{"formula": "Ag₃ScSb₂S₆", "sg": "R3̄", "xc": "HSEsol", "unit-cell volume (hexagonal axes, Z = 3) [Å³]": 899.6}
{"formula": "B₄N₃P", "sg": "P6̄m2", "xc": "PET-MAD-S 1.6+D3(BJ) (machine-learned potential)", "unit-cell volume [Å³]": 91.21, "number of formula units Z": 1}
{"formula": "CaAlGeO₄F", "sg": "C2/c", "xc": "PBE0", "cell volume V (32 atoms) [Å³]": 366.7}
{"formula": "CrCoB", "sg": "Pnma", "xc": "DFT-PBE", "volume of the conventional unit cell [Å³]": 108.2, "number of formula units Z": 4}
{"formula": "K₂SrI₂Cl₂", "sg": "I4/mmm", "xc": "r2SCAN+rVV10", "volume of the unit cell [Å³]": 553.8, "number of formula units Z": 2}
{"formula": "Ti₂RhAl₈", "sg": "P4/mmm", "xc": "DFT (r2SCAN)", "unit-cell volume (Z = 1) [Å³]": 174.1, "volume per atom [Å³]": 15.83}
{"formula": "KNaH₂", "sg": "P4/mmm", "xc": "DFT-PBEsol", "cell volume V [Å³]": 73.06, "number of formula units Z": 1, "volume per atom [Å³]": 18.27}
{"formula": "InGaSeS", "sg": "Pm", "xc": "PET-OMAD-S (machine-learned potential)", "conventional cell volume [Å³]": 225.4, "number of atoms in the cell": 8}
{"formula": "Cs₂KCoC₆N₆", "sg": "Fm3̄m", "xc": "hybrid DFT (HSE06)", "unit cell volume [Å³]": 1545, "number of atoms in the cell": 64, "volume per atom [Å³]": 24.14}
{"formula": "Sc₆AlInN₈", "sg": "P2", "xc": "DFT-PBEsol", "conventional cell volume (16 atoms) [Å³]": 176.8}
{"formula": "V₂RhIr", "sg": "P4/mmm", "xc": "DFT (r2SCAN)", "unit-cell volume [Å³]": 54.32, "number of atoms in the cell": 4, "volume per atom [Å³]": 13.58}
{"formula": "Gd2W4O15", "sg": "P21/c", "xc": "r2SCAN+rVV10", "unit cell volume (42 atoms) [Å³]": 669.5}
{"formula": "GaNbO₄ (gallium niobate)", "sg": "Pnc2", "xc": "AM05", "volume of the conventional unit cell (Z = 2) [Å³]": 128.8}
{"formula": "La₂Be₂O₄Te", "sg": "C222", "xc": "DFT-PBE", "conventional cell volume (18 atoms) [Å³]": 279.4}
{"formula": "V₂Re₃CoGa₂", "sg": "R3m", "xc": "MACE-MPA-0 (machine-learned potential)", "unit cell volume (hexagonal axes, Z = 3) [Å³]": 329.4}
{"formula": "Tl₂MnPdF₆", "sg": "P4/mmm", "xc": "r2SCAN+U", "unit cell volume (Z = 1) [Å³]": 155.5, "volume per atom [Å³]": 15.55}
{"formula": "UCo5Si3", "sg": "P4/mmm", "xc": "DFT-PBEsol", "unit cell volume [Å³]": 111.6, "number of formula units Z": 1}
{"formula": "rhombohedral bismuth telluride", "xc": "OFR2", "cell volume (hexagonal axes, Z = 3) [Å³]": 522.9, "volume per atom [Å³]": 34.86}
{"formula": "LiTaS3", "sg": "R3c", "xc": "MACE-MPA-0 (machine-learned potential)", "unit-cell volume (hexagonal axes, 30 atoms) [Å³]": 588.9, "volume per atom [Å³]": 19.63}
{"formula": "Tb₃GaS₂", "sg": "Immm", "xc": "hybrid DFT (HSE06)", "unit cell volume [Å³]": 273.1, "number of atoms in the cell": 12}
{"formula": "La₂SnO₄", "sg": "I4/mmm", "xc": "SevenNet-l3i5 (machine-learned potential)", "volume of the conventional unit cell [Å³]": 249.4, "number of atoms in the cell": 14, "volume per atom [Å³]": 17.82}
{"formula": "Ta₂Al", "sg": "Fmmm", "xc": "DFT (r2SCAN)", "volume of the conventional unit cell (12 atoms) [Å³]": 206.1}
{"formula": "Ag₂AlBS₄", "sg": "I4̄", "xc": "r2SCAN+rVV10", "cell volume (Z = 2) [Å³]": 294.7}
{"formula": "SiO₂ (silica)", "sg": "Ima2", "xc": "PBE+D3", "remark": "doubtful: it relaxed to a cell whose proportions differ from the given one's by over 8%", "cell volume (24 atoms) [Å³]": 403.9}
{"formula": "C₅H₁₂Cl₂N₂Pd", "sg": "P2₁2₁2₁", "xc": "rVV10", "remark": "doubtful: the cell isn't fully relaxed", "unit cell volume (Z = 4) [Å³]": 860.7}
{"formula": "Ba₂SeS", "sg": "P4/mmm", "xc": "DFT-PBE", "conventional cell volume [Å³]": 141.3, "number of formula units Z": 1}
{"formula": "Al4As3Sb", "sg": "R3m", "xc": "GFN1-xTB (tight binding)", "conventional cell volume (hexagonal axes) [Å³]": 541.6, "number of formula units Z": 3}
{"formula": "Mn₂HfTeO₈", "sg": "Cmmm", "xc": "DFT-PBEsol", "unit cell volume [Å³]": 265.4, "number of formula units Z": 2}
{"formula": "BaMgSe₂", "sg": "P4/mmm", "xc": "DFT-PBEsol", "volume of the unit cell [Å³]": 116.7, "number of atoms in the cell": 4}
{"formula": "Ti₃TaN", "sg": "Pm3̄m", "xc": "SevenNet-0 (machine-learned potential)", "volume of the conventional unit cell (Z = 1) [Å³]": 72.40}
{"formula": "Sr3Zn6Sn3PbGe2", "sg": "Fmm2", "xc": "PET-OMat-S (machine-learned potential)", "unit cell volume [Å³]": 1472, "number of atoms in the cell": 60, "volume per atom [Å³]": 24.54}
{"formula": "ZrSnW2N6", "sg": "C2/c", "xc": "r2SCAN+rVV10", "cell volume (Z = 4) [Å³]": 586.0}